DFT results

orthorhombic MgFe2O4 (magnesium ferrite) in Imma | HSEsol | net magnetic moment 0.00 μB/formula unit
Zr2PTe2 in R-3m | r2SCAN+rVV10 | total magnetic moment 0.00 μB/formula unit
rhombohedral CrCdSr3O6 in R-3c | DFT (r2SCAN) | magnetic moment per formula unit 0.00 μB
Sn2WO5 in C2/m | DFT-PBEsol | net magnetic moment 0.00 μB per formula unit
orthorhombic AlSnO4B in Pnma | r2SCAN+rVV10 | total spin moment 0.00 μB/formula unit
orthorhombic TcGdB4 in Cmmm | DFT (r2SCAN) | total magnetic moment 0.00 μB per formula unit
Mo2Ir2C in R-3m | DFT (r2SCAN) | total magnetic moment per formula unit 0.00 μB
V2CAs MAX phase | BLYP | total spin moment 0.00 μB per formula unit
cubic ZnCo2Nb in Fm-3m | hybrid DFT (HSE06) (remark: other calculations of this phase find no net moment) | magnetic moment 3.15 μB per formula unit
rhombohedral KIrF6 (potassium hexafluoroiridate(V)) in R-3 | DFT (r2SCAN) | magnetic moment per formula unit 0.00 μB
hexagonal Y4GeN3 in P6_3/mmc | DFT (r2SCAN) | magnetic moment 0.00 μB per formula unit
ZrReSi in P-62m | DFT (r2SCAN) | net magnetisation 0.00 μB per formula unit
cubic AuSb3 in Im-3m | r2SCAN+rVV10 | total spin moment 0.00 μB/formula unit
trigonal Nb2NaPTe2 in P-3m1 | DFT-PBE | net magnetisation 0.00 μB per formula unit
tetragonal Mo2AgEuO8 in I-4 | DFT (r2SCAN) | magnetic moment 6.0 μB per formula unit
Sr2NbMoO6 in C2/m | r2SCAN+rVV10 | magnetic moment 0.00 μB per formula unit